DFT results

- InGaAlP3 (P3m1, trigonal): DFT (PBE) unit-cell volume 136.5 Å³, number of formula units Z 1
- CaLaSi2 (Amm2, orthorhombic): HSE12 unit-cell volume 196.5 Å³, number of atoms in the cell 8
- Sr7Sc16TeSe32 (P-1, triclinic): HSEsol unit cell volume 1480 Å³, number of atoms in the cell 56
- Cu5AgNi2 (I4/mmm): DFT (PBEsol) unit cell volume (Z = 2) 187.6 Å³, volume per atom 11.73 Å³